Calculated properties

vdW-DF3-opt2 gives monoclinic Na2LaScSeS3 (space group Pm, monoclinic) a unit-cell volume of 186.0 Å³ and a number of formula units Z of 1.
r2SCAN predicts that tetragonal SrMoO4 (space group P4/nbm, tetragonal) has a volume of the unit cell of 174.6 Å³ and a number of atoms in the cell of 12.
HSE06+D3 gives monoclinic SnSbSe2F (space group C2/m, monoclinic) a unit-cell volume of 460.4 Å³ and a number of formula units Z of 4.
r2SCAN gives Ni2ZrAl (space group Fm-3m) a unit cell volume of 225.1 Å³ and a number of formula units Z of 4.
BEEF-vdW predicts that tetragonal RuCo2Ir2ZnGa2 (space group P4mm, tetragonal) has a unit cell volume (8 atoms) of 108.6 Å³.
r2SCAN predicts that RuAsSe (space group P21/c) has a conventional cell volume of 211.9 Å³ and a number of atoms in the cell of 12.
AM05 predicts that Sr2ZrMnO6 (space group P4/mmm) (remark: not the ground state) has a unit cell volume of 126.9 Å³ and a number of formula units Z of 1.
LDA predicts that tetragonal WNbCN (space group P4/mmm, tetragonal) has a unit cell volume of 41.06 Å³ and a number of atoms in the cell of 4.
r2SCAN gives MgCd2S2Te (space group Cm) a unit cell volume (Z = 2) of 331.6 Å³ and a volume per atom of 27.63 Å³.
WC gives Ruddlesden-Popper Sr2TiO4 (space group I4/mmm, tetragonal) a cell volume of 188.6 Å³ and a number of atoms in the cell of 14.
PBEsol predicts that monoclinic WZr3Si3Ge (space group Pm, monoclinic) has a volume of the conventional unit cell (8 atoms) of 132.6 Å³ and a volume per atom of 16.58 Å³.
PBE gives rhombohedral AlBAs2 (space group R3m, rhombohedral) a volume of the unit cell (hexagonal axes) of 224.5 Å³ and a number of atoms in the cell of 12.